Computed values

## AlBP2 (R3m), +3.6% shear strain between [1-100] and [0001]
GLLB-SC results
calculated Eg^dir: 1.994 eV

## AlV3O9 (C2/c)
DFT (r2SCAN) results
bulk-to-shear modulus ratio: 1.41
speed of longitudinal sound waves: 5.82 km s⁻¹
transverse wave speed cT: 3.51 km s⁻¹
Debye sound velocity vD: 3.88 km s⁻¹
ΘD: 474 K
κph,min: 1.2 W m⁻¹ K⁻¹

## Nb9Mo7 (Pm-3m)
DFT (r2SCAN) results
elastic stiffness constant C11: 369 GPa
elastic stiffness constant C12: 143 GPa
elastic stiffness constant C44: 49.8 GPa

## Th3Bi2N2 (C2/m)
r²SCAN+rVV10 results
atomic volume: 25.3 Å³ per atom

## ScZnAlO4 (R3m)
hybrid DFT (HSE06) results
calculated Eg^dir: 5.098 eV

## perovskite samarium chromite
r²SCAN+U results
elastic stiffness constant C44: 97.1 GPa
elastic stiffness constant C55: 119 GPa
elastic stiffness constant C66: 117 GPa

## h-BN (P63/mmc), B on N's site next to C on N's site
hybrid DFT (HSE06) results
remark: B_N–C_N(-3) may not be converged
net spin moment at charge -3: 0 μB

## Tl2SrCdCl6 (R-3)
r²SCAN+rVV10 shifted to the HSE06 gap results
direct-transition absorption onset at α = 1 × 10⁴ cm⁻¹: 5.32 eV
calculated absorption onset energy minus bandgap: 0.16 eV
direct-transition absorption onset at α = 10 × 10⁴ cm⁻¹: 5.41 eV
absorption coefficient at 589 nm from direct transitions: 0.00 per μm
theoretical maximum power conversion efficiency of a 0.5 μm thick solar cell from direct absorption: 0.0 %